DFT results

GGA-PBE gives CaMgPd [P-62m] a unit-cell volume (9 atoms) of 204.6 Å³.

r²SCAN predicts that FrInS<sub>2</sub> [C2/c] has a cell volume V (16 atoms) of 581.8 Å³ and a volume per atom of 36.36 Å³.

r²SCAN gives Hf<sub>2</sub>Zr<sub>2</sub>O [P4/mmm] a volume of the unit cell of 92.40 Å³, a number of atoms in the cell of 5 and a volume per atom of 18.48 Å³.

PET-OMAD-S (machine-learned potential) gives cubic CsPbF3 [Pm-3m] a cell volume V of 111.6 Å³ and a number of atoms in the cell of 5.

rev-vdW-DF2 predicts that VSn<sub>2</sub>TaTe<sub>7</sub>Se [Pm] has a unit cell volume of 341.8 Å³ and a number of atoms in the cell of 12.

GGA-PBEsol gives Na<sub>2</sub>LaScTe<sub>4</sub> [P2/m] a unit cell volume of 247.6 Å³, a number of formula units Z of 1 and a volume per atom of 30.94 Å³.

r²SCAN predicts that AgAl<sub>4</sub> [I4/m] has a volume of the unit cell of 163.7 Å³ and a number of atoms in the cell of 10.

r²SCAN+rVV10 predicts that Li<sub>4</sub>ZnP<sub>2</sub> [Cc] has a unit cell volume of 395.9 Å³, a number of formula units Z of 4 and a volume per atom of 14.14 Å³.